{"compound": "Mg2STe", "space_group": "I-42d", "method": "r²SCAN", "unit cell volume (16 atoms) [Å³]": 441.3}
{"compound": "Ta2Cr3Ni", "space_group": "R-3m", "method": "GGA-PBEsol", "unit cell volume (hexagonal axes, Z = 3) [Å³]": 236.4, "volume per atom [Å³]": 13.14}
{"compound": "Fe2CuBa2F14", "space_group": "No. 2", "method": "r2SCAN+U", "unit cell volume (Z = 4) [Å³]": 1087, "volume per atom [Å³]": 14.30}
{"compound": "Ti2HfB6", "space_group": "No. 166", "method": "PET-OMAD-S (machine-learned potential)", "unit cell volume (hexagonal axes) [Å³]": 240.2, "number of atoms in the cell": 27, "volume per atom [Å³]": 8.896}
{"compound": "Pt9IrFe2", "space_group": "No. 123", "method": "r²SCAN", "unit cell volume (12 atoms) [Å³]": 177.4}
{"compound": "PtIrTaW", "space_group": "No. 25", "method": "GGA-PBE", "unit cell volume [Å³]": 63.17, "number of formula units Z": 1}
{"compound": "Cu3Pd5", "space_group": "No. 123", "method": "r2SCAN+D3(BJ)-ATM", "unit cell volume (8 atoms) [Å³]": 108.6}
{"compound": "AlLi2O2F", "space_group": "No. 164", "method": "LAK", "unit cell volume (Z = 1) [Å³]": 47.93}
{"compound": "MnAu4", "space_group": "C2/m", "method": "GGA-PBEsol", "remark": "not the ground state", "unit cell volume [Å³]": 164.6, "number of atoms in the cell": 10}
{"compound": "ZnYAsO", "space_group": "No. 166", "method": "r2SCAN+rVV10", "unit cell volume (hexagonal axes, 24 atoms) [Å³]": 413.0}
{"compound": "Hf4C3Si", "space_group": "P63/mmc", "method": "GGA-PBEsol", "unit cell volume [Å³]": 219.7, "number of formula units Z": 2, "volume per atom [Å³]": 13.73}
{"compound": "Al2Y3Ca3", "space_group": "No. 229", "method": "r²SCAN", "unit cell volume [Å³]": 932.5, "number of formula units Z": 4, "volume per atom [Å³]": 29.14}
{"compound": "Nb", "space_group": "Im-3m", "method": "r²SCAN", "unit cell volume [Å³]": 36.06, "number of atoms in the cell": 2}
{"compound": "NbTa3N4O4", "space_group": "No. 1", "method": "GGA-PBE", "unit cell volume [Å³]": 164.8, "number of formula units Z": 1}
{"compound": "BaSrAmHfO6", "space_group": "P-1", "method": "r²SCAN", "unit cell volume (20 atoms) [Å³]": 303.4}
{"compound": "InTl2", "space_group": "No. 139", "method": "r²SCAN", "unit cell volume [Å³]": 173.1, "number of formula units Z": 2}
{"compound": "AlSbO4", "space_group": "No. 30", "method": "r2SCAN+rVV10", "unit cell volume (Z = 2) [Å³]": 120.1}
{"compound": "Be3HgZn2Te6", "space_group": "P3m1", "method": "r²SCAN", "unit cell volume [Å³]": 319.4, "number of formula units Z": 1}
{"compound": "Sn", "space_group": "Pm-3m", "method": "AM05", "unit cell volume (1 atom) [Å³]": 27.95, "volume per atom [Å³]": 27.95}
{"compound": "Rh6LaSi4", "space_group": "No. 187", "method": "r²SCAN", "unit cell volume (Z = 1) [Å³]": 162.4, "volume per atom [Å³]": 14.76}
{"compound": "TiTaSiGe", "space_group": "No. 25", "method": "GGA-PBE", "unit cell volume (8 atoms) [Å³]": 127.6}
{"compound": "Au3Cu3Sn2", "space_group": "Amm2", "method": "GGA-PBEsol", "unit cell volume [Å³]": 264.4, "number of formula units Z": 2}
{"compound": "CaRbSbBr6", "space_group": "No. 149", "method": "r²SCAN", "unit cell volume [Å³]": 354.4, "number of atoms in the cell": 9}
{"compound": "Si2GeSn", "space_group": "No. 156", "method": "DFT-LDA", "unit cell volume (8 atoms) [Å³]": 188.2}
{"compound": "stannite-type CoCu2GeSe4", "method": "SOGGA", "remark": "not the ground state", "unit cell volume [Å³]": 325.2, "number of formula units Z": 2}
{"compound": "CdPb2S2Se", "space_group": "No. 164", "method": "HSE", "unit cell volume (Z = 1) [Å³]": 151.2, "volume per atom [Å³]": 25.20}
{"compound": "V5Li4O10", "space_group": "No. 1", "method": "r2SCAN+U", "unit cell volume (Z = 1) [Å³]": 178.8, "volume per atom [Å³]": 9.410}
{"compound": "Bi4AlGa3", "space_group": "No. 160", "method": "GGA-PBE", "unit cell volume (hexagonal axes, 24 atoms) [Å³]": 817.6}
{"compound": "CMo2", "space_group": "No. 164", "method": "BEEF-vdW", "unit cell volume (Z = 1) [Å³]": 37.89}
{"compound": "Al2Sr2EuAs4", "space_group": "No. 15", "method": "PBE+U", "unit cell volume [Å³]": 981.4, "number of atoms in the cell": 36}
{"compound": "In2Se", "space_group": "No. 12", "method": "GGA-PBEsol", "unit cell volume [Å³]": 314.7, "number of atoms in the cell": 12}
{"compound": "ZrPSe", "space_group": "No. 71", "method": "r²SCAN", "unit cell volume [Å³]": 246.2, "number of formula units Z": 4}